First-principles data

Calculations on Cd2NiCa [Cmcm] with r²SCAN yield a unit cell volume (16 atoms) of 330.6 Å³ and a volume per atom of 20.66 Å³.

With DFT-LDA, we obtain for fluorite-type CuAl2 [Fm-3m] a unit cell volume of 184.4 Å³ and a number of formula units Z of 4.

With optB86b-vdW+U, we obtain for ScGdO2 [R-3m] a unit cell volume (hexagonal axes, Z = 3) of 208.4 Å³.

With GGA-PBEsol, we obtain for AlRbSbH [P6_3mc] a unit cell volume of 215.7 Å³ and a number of atoms in the cell of 8.

Calculations on BaCuO2 [Cmcm] with r2SCAN+U yield a unit cell volume of 288.2 Å³ and a number of atoms in the cell of 16.

Calculations on Ir2Ge3 [R-3c] with r²SCAN yield a unit cell volume (hexagonal axes) of 540.3 Å³ and a number of formula units Z of 6.

With PET-OMat-S+D3(BJ) (machine-learned potential), we obtain for ThBaRb2Se4 [P2/m] a unit cell volume (8 atoms) of 280.1 Å³.

With r2SCAN+U, we obtain for LiCa7Mn8Te8O48 [P312] a unit cell volume of 887.8 Å³ and a number of formula units Z of 1.